Ag<sub>2</sub>F<sub>3</sub>O (P-1) | hybrid DFT (HSE06) | electronic permittivity: 4.32 | refractive index: 2.08 | birefringence: 0.599 | reflectance below the gap: 0.123 | electronic polarisability: 10.3 Å³ per formula unit
O<sub>5</sub>Si<sub>2</sub>Sr (Cmce), conduction electrons | r2SCAN + spin-orbit coupling | Seebeck coefficient at 900 K (doping 1e+18 per cm³): -536 μV/K | Seebeck coefficient at 900 K (doping 1e+19 per cm³): -339 μV/K | Seebeck coefficient at 900 K (doping 1e+20 per cm³): -156 μV/K
CaF<sub>4</sub>Na<sub>2</sub> (I4<sub>1</sub>/amd) | r2SCAN + spin-orbit coupling | valence spin splitting: 0.00 meV | valence spin splitting coefficient α: 0.00 eV Å | conduction spin splitting: 0.00 meV | conduction spin splitting coefficient α: 0.00 eV Å
HfZrRu (I4mm) | DFT (r2SCAN) | volume: 18.8 Å³ per atom